DFT results

When Ir3Ba on amorphous SiO2 is calculated with r2SCAN with HSE06 band edges (remark: a learned potential made the glass; doubtful), the ΦBp is 6.101 eV. When crystalline HfWC2 on amorphous Al2O3 with 4.5 O/nm² between them is calculated with r2SCAN with HSE06 band edges (remark: a learned potential made the glass; doubtful), the ΦBp is 4.268 eV. When Zr₃La on top of HfO₂ is calculated with r2SCAN with HSE06 band edges (remark: a learned potential made the glass; doubtful), the ΦBp is 4.595 eV. We ran r2SCAN with HSE06 band edges on Ta₃Ir on top of SiO₂ (remark: a learned potential made the glass; doubtful) and found that its ΦBp is 5.196 eV. When Al₃La on top of Al₂O₃ is calculated with r2SCAN with HSE06 band edges (remark: a learned potential made the glass; doubtful), the ΦBp is 4.952 eV. When Hf₃Mn on top of Al₂O₃ is calculated with r2SCAN with HSE06 band edges (remark: a learned potential made the glass; doubtful), the ΦBp is 4.612 eV. When Ag (100) on top of Pb₂ZrTiO₆ (100) [perovskite (110)], coincidence cell 4 is calculated with r2SCAN+rVV10 with HSE06 band edges (remark: this method failed a lab check: a barrier's change between two metals on one substrate), the ΦBp is 2.48 eV. When Pt₃Fe on top of ZrO₂ is calculated with r2SCAN with HSE06 band edges (remark: a learned potential made the glass; doubtful), the ΦBp is 2.981 eV.